crystal	symmetry	case	functional	remark	result
CaInMnF6	P312, No. 149	-	DFT (PBEsol)	-	calculated band gap 0.0 eV
KC2O4N5·2H2O	P1, No. 1	-	r²SCAN+rVV10	-	electrons per atom (filled shells, N 2p) 2.9; band centre from the valence band top (filled shells, N 2p) -4.47 eV; electrons per atom (filled shells, H 1s) 0.4; band centre from the valence band top (filled shells, H 1s) -5.66 eV
C7H5I2NO2	P-1, No. 2	-	rVV10	-	calculated smallest direct gap 2.528 eV
LaRhPdIn	P-6m2	-	DFT (r2SCAN)	-	shear modulus 28.3 GPa; Young's modulus 76.4 GPa; Poisson ratio 0.35; density 8.91 g/cm³; hydrostatic bulk modulus 83.4 GPa; universal anisotropy index 0.09
Cs3Sr2I2Cl5	I4/mmm, No. 139	-	r²SCAN+rVV10	-	hole mass (in the ab plane) 2.3 m_e
YbAuGaAl2	I4mm, No. 107	-	DFT (r2SCAN)	-	quadrupole coupling size (Al) 3.54 MHz; highest NQR line (Al) 0.991 MHz
Rh2Ta9S6	P-62m, No. 189	-	DFT (r2SCAN)	metallic, and in good metals electrons carry most of the heat	bulk over shear modulus 2.61; longitudinal sound speed 4.41 km/s; transverse sound speed 2.22 km/s; mean sound speed 2.49 km/s; Debye temperature 280 K; minimum lattice thermal conductivity 0.70 W/(m K)
Sc6CoAl2	P-62m, No. 189	(0001) surface, top layer Sc3Al2, then Sc3Co	DFT (r2SCAN)	-	work function 3.2 eV
SrYSb	I4/mmm, No. 139	-	r²SCAN+rVV10	-	field gradient Vzz (Sr) -3.15 ×10²¹ V/m²; field gradient's asymmetry (Sr) 0.00; quadrupole coupling size (Sr) 23.3 MHz; highest NQR line (Sr) 3.88 MHz; field gradient Vzz (Y) -5.14 ×10²¹ V/m²; field gradient's asymmetry (Y) 0.55
Zr2GaC	P63/mmc	-	G0W0 from r²SCAN	-	lifetime of electrons at 2 eV by G0W0 8.6 fs; inelastic mean free path of electrons at 2 eV by G0W0 5.1 nm; inelastic mean free path of electrons at 5 eV by G0W0 0.9 nm; lifetime of holes at 2 eV by G0W0 6.4 fs; inelastic mean free path of holes at 2 eV by G0W0 2.0 nm
Mg2HgAs2	P3m1, No. 156	-	DFT (PBEsol)	-	formation energy -0.4 eV/atom
CaCuCrS3	P21/m, No. 11	-	DFT (r2SCAN)	-	nearest neighbours (Cu–S) 2.27 Å; nearest neighbours (Cr–S) 2.41 Å; nearest neighbours (Ca–S) 2.86 Å
Co3Ni3Ge2Si2	Cm, No. 8	-	PET-OMat-S (machine-learned potential)	without LO-TO splitting	highest zone-center phonon frequency 441 cm-1
KVO2(SO4)	P212121, No. 19	-	DFT (r2SCAN)	-	electron mass (along a) 0.61 m_e
LiCoMnO4	Imma, No. 74	-	DFT (r2SCAN)	-	bulk modulus 161 GPa
NbCoGa2	P4/mmm	-	AM05	-	calculated band gap 0.0 eV